rhombohedral NaBa2Pt (R-3m) by r2SCAN → volume of the conventional unit cell (hexagonal axes, 12 atoms) 554.9 Å³
orthoferrite TmFeO3 by r²SCAN0 → volume of the conventional unit cell 215.2 Å³, number of formula units Z 4
TiSiP2O (Cc) by SevenNet-0 (machine-learned potential) → cell volume 372.4 Å³, number of atoms in the cell 20
Zr4TaAl3 (I4/mcm) by r2SCAN → cell volume (Z = 4) 637.1 Å³
Sc4As3P (Pm-3m) by TM → unit cell volume 158.0 Å³, number of formula units Z 1
trigonal HfMoCN (P3m1) by PBEsol → unit cell volume (Z = 1) 44.04 Å³
cubic LiNiSb (P-43m) by r2SCAN → conventional cell volume (Z = 4) 205.2 Å³
Li4BaCa2Si2N6 (C2/m) by r2SCAN → unit cell volume 378.9 Å³, number of formula units Z 2